r2SCAN+rVV10 with HSE06 band edges predicts that VFeSb(110) covered by Pt3Ge(112) (remark: this method failed a lab check: a barrier's change between two metals on one substrate) has an electron barrier of 0.690 eV and a hole barrier of 0.755 eV. r2SCAN with HSE06 band edges gives PdSn3 on Ge(110) (remark: this method failed its lab check) an electron barrier of 0.70 eV and a hole barrier of -0.05 eV. r2SCAN with HSE06 band edges gives a film of Nb3In on Ge(110) (remark: this method failed its lab check) an electron barrier of 0.52 eV and a hole barrier of 0.14 eV. r2SCAN+rVV10 with HSE06 band edges gives KCuO2(110) covered by Ag3Sn(100) (remark: this method failed a lab check: a barrier's change between two metals on one substrate) an electron barrier of 0.502 eV and a hole barrier of 2.44 eV. r2SCAN with HSE06 band edges predicts that a film of Ni2Si on BP(110) (remark: this method failed a lab check: a barrier's change between two contacts on one III–V crystal; this method failed a lab check: a barrier's change between two nitrides or other such compounds on Si or Ge) has an electron barrier of 1.27 eV and a hole barrier of 0.681 eV. r2SCAN with HSE06 band edges predicts that Y2Au on F-terminated diamond(001) (remark: this method failed its lab check) has an electron barrier of 0.58 eV and a hole barrier of 4.72 eV. r2SCAN+rVV10 with HSE06 band edges predicts that CdTe(100) covered by Mn2Au(001) (remark: this method failed a lab check: a barrier's change between two metals on one substrate) has an electron barrier of 0.348 eV and a hole barrier of 0.944 eV. r2SCAN+rVV10 with HSE06 band edges gives Al5C3N(0001) covered by VH2(111) (remark: this method failed a lab check: a barrier's change between two metals on one substrate) an electron barrier of 0.96 eV and a hole barrier of 1.35 eV. r2SCAN with HSE06 band edges predicts that Er on SiGe(110) (remark: 4f levels left out) has an electron barrier of 0.53 eV and a hole barrier of 0.50 eV. r2SCAN+rVV10 with HSE06 band edges predicts that Li2CO3(001) with a Pb(001) overlayer has an electron barrier of 3.36 eV. r2SCAN+rVV10 with HSE06 band edges gives monolayer arsenene on CoSi2(110) (remark: the sheet didn't stay whole; this method failed a lab check: a barrier's change between two contacts, against spectra) an electron barrier of 0.737 eV and a hole barrier of 1.368 eV. r2SCAN+rVV10 with HSE06 band edges gives P63/mmc Hf(0001) on P42/nmc HfO2(101) (remark: this method failed a lab check: a barrier's change between two metals on one substrate) an electron barrier of 1.37 eV and a hole barrier of 4.93 eV. As measured, Hf on HfO2 has a Schottky barrier for electrons of 2.15 eV (passive film grown on the metal, in electrolyte, internal photoemission).